crystal & space group & system & theory & remark & E$_{surf}$ [J m-2] \\
\hline
β-PbO & Pbcm, #57 & (100)-oriented surface & r2SCAN+rVV10 & - & 0.19 \\
HfNF & Pbcm, #57 & (100)-oriented surface & r2SCAN & - & 0.75 \\
FeCoNi & P3m1, #156 & (11-20)-oriented surface, 6.2 Å thick film & PBEsol & - & 2.71 \\
TiTaGe$_2$Si$_2$ & F222, #22 & (110)-oriented surface, 6.3 Å thick film & PBEsol & - & 1.97 \\
AcPtSb & F-43m, #216 & (100)-oriented surface, alternative termination & r2SCAN & - & 0.74 \\
GaAlO3 & R-3 & (0001) surface, 13.4 Å film & PBE & - & 0.91 \\
KCu$_4$S$_3$ & P4/mmm, #123 & (102)-oriented surface & PBE & - & 0.16 \\
Al$_3$BiAsSb & P3m1, #156 & (11-20)-oriented surface, 4.3 Å thick film & LDA & doubtful: it includes the strain energy of another functional's geometry & 0.54 \\
Pt3Au & C2/c & (001) surface, 6.9 Å film & EAM (force field) & - & 1.07 \\
Pt3CuB & P3m1 & (0001) surface & r2SCAN & - & 1.48 \\
MoPt & Pmma & (011) surface & PBE & - & 2.38 \\
TiS & P6$_3$/mmc, #194 & (10-10)-oriented surface, 11.3 Å thick film & PET-OMAD-S (machine-learned potential) & - & 1.08 \\
LaTeCl & Pmmn, #59 & (001)-oriented surface & r2SCAN+rVV10 & - & 0.10 \\
SrNiGe & Pnma & (001) surface, no spin & r2SCAN & - & 0.64 \\
NiSi$_2$ & P-3m1, #164 & (0001)-oriented surface, 15.9 Å thick film & revPBE & doubtful: it includes the strain energy of another functional's geometry & 1.25 \\
half-Heusler TiPtSn & F-43m & (111) surface & r2SCAN+rVV10 & - & 1.86 \\
Nb$_2$CN & Imm2, #44 & (100)-oriented surface, 7.5 Å thick film & PBE & - & 2.68 \\
LaNiSi & I4$_1$md, #109 & (110)-oriented surface, 4.4 Å thick film & r2SCAN & - & 1.19 \\
zinc-blende BP & - & (311)-oriented surface & r2SCAN & may be polar & 2.20 \\
orthorhombic OsB$_2$ & Pmmn, #59 & (110)-oriented surface & r2SCAN+rVV10 & - & 2.44 \\
Ca$_2$Ru$_2$Al & Immm, #71 & (001)-oriented surface & r2SCAN & - & 0.84 \\
CoMnCTe & Pmn2$_1$, #31 & (100)-oriented surface, 4.4 Å thick film & PBEsol & - & 1.50 \\
Ca$_2$CuO$_3$ & Immm, #71 & (010)-oriented surface, 7.6 Å thick film & PBEsol & - & 1.16 \\
marcasite-type CrSb$_2$ & - & (010)-oriented surface, 13.8 Å thick film & SevenNet-0 (machine-learned potential) & not the ground state & 0.63 \\